Calculated properties

| compound | space group | functional | remark | result |
|---|---|---|---|---|
| Cu2Ni | Fm-3m | DFT-r2SCAN | - | unit cell volume 158.0 Å³; number of atoms in the cell 12; volume per atom 13.17 Å³ |
| Co4In2LaY2 | C2/m | DFT-r2SCAN | - | unit cell volume 376.0 Å³; number of formula units Z 2; volume per atom 20.89 Å³ |
| CHf2N3Nb2 | Pmm2 | PET-OMat-S (machine-learned potential) | - | unit cell volume (8 atoms) 92.34 Å³; volume per atom 11.54 Å³ |
| CsGaB2O5 | Fdd2 | r2SCAN+rVV10 | - | unit cell volume (72 atoms) 1148 Å³ |
| GeIrLa | P213 | DFT-r2SCAN | - | unit cell volume (12 atoms) 275.6 Å³ |
| Bi3K3SSe3Te2 | Cm | PET-OMat-S (machine-learned potential) | - | unit cell volume (Z = 2) 792.8 Å³ |
| Ca2O12ReTlW2 | C2/c | DFT-r2SCAN | - | unit cell volume (Z = 4) 1038 Å³; volume per atom 14.42 Å³ |
| B2Y5 | Cmmm | DFT-r2SCAN | - | unit cell volume (Z = 2) 343.7 Å³; volume per atom 24.55 Å³ |
| CdO | Fm-3m | DFT-r2SCAN | - | unit cell volume 105.4 Å³; number of atoms in the cell 8 |
| AlC2CuO6 | R-3 | WC | - | unit cell volume (hexagonal axes, 30 atoms) 269.5 Å³ |
| Cl2Mn | Pnnm | r2SCAN+U+rVV10 | - | unit cell volume 132.2 Å³; number of formula units Z 2 |
| rock-salt CNb | - | SCAN | - | unit cell volume (Z = 4) 89.21 Å³ |
| chalcopyrite InLiTe2 | - | r2SCAN+rVV10 | - | unit cell volume 522.6 Å³; number of atoms in the cell 16; volume per atom 32.66 Å³ |
| S4TaW | Cm | rev-vdW-DF2 | - | unit cell volume 220.8 Å³; number of atoms in the cell 12; volume per atom 18.40 Å³ |
| Co6Ge6Pr | Cmcm | DFT-PBE | - | unit cell volume 726.4 Å³; number of formula units Z 4 |
| Ba3Sb2B2Se8 | C2/m | r2SCAN+rVV10 | - | unit cell volume 906.3 Å³; number of formula units Z 2 |
| Al3AuP4 | P3m1 | DFT-HSE06 | - | unit cell volume (Z = 1) 165.1 Å³; volume per atom 20.64 Å³ |
| As3CuSn4 | P-6m2 | DFT-PBEsol | - | unit cell volume 181.5 Å³; number of formula units Z 1; volume per atom 22.68 Å³ |
| BiO2Sc2 | I4/mmm | DFT-r2SCAN | - | unit cell volume 171.5 Å³; number of formula units Z 2 |
| Y2CdZn | Pmma | MACE-MPA-0 (machine-learned potential) | - | unit cell volume 197.4 Å³; number of formula units Z 2; volume per atom 24.67 Å³ |
| Ge3Pu | Pm-3m | DFT (LDA) | not the ground state | unit cell volume 71.31 Å³; number of atoms in the cell 4; volume per atom 17.83 Å³ |
| C2LiO2 | C2/m | rev-vdW-DF2 | - | unit cell volume 221.0 Å³; number of atoms in the cell 20 |
| RbAsTe2 | P4/mbm | DFT-r2SCAN | - | unit cell volume (Z = 2) 287.6 Å³; volume per atom 35.94 Å³ |
| NiTa | P21/m | DFT-PBEsol | - | unit cell volume 55.52 Å³; number of formula units Z 2; volume per atom 13.88 Å³ |
| CdZnInOF5 | P21/c | r2SCAN+rVV10 | - | unit cell volume 460.1 Å³; number of atoms in the cell 36; volume per atom 12.78 Å³ |
| Au6SbTa | P4/mmm | DFT-PBEsol | - | unit cell volume 145.1 Å³; number of formula units Z 1 |
| Ba5Sr7Ca | C2/m | DFT-r2SCAN | - | unit cell volume 3105 Å³; number of atoms in the cell 52 |
| BaP | Immm | PET-OMat-S+D3(BJ) (machine-learned potential) | - | unit cell volume 274.9 Å³; number of formula units Z 4 |
| Bi2InSbSe6 | Pm | PET-OMat-S (machine-learned potential) | - | unit cell volume 304.6 Å³; number of atoms in the cell 10; volume per atom 30.46 Å³ |
| AuNi2Si | P4/mmm | SevenNet-0 (machine-learned potential) | - | unit cell volume (Z = 1) 50.42 Å³; volume per atom 12.61 Å³ |
| Cs2H5N | Cm | DFT-r2SCAN | - | unit cell volume 332.8 Å³; number of formula units Z 2 |
| Al3Cu3Ni2 | P4mm | DFT-PBEsol | - | unit cell volume 97.96 Å³; number of atoms in the cell 8 |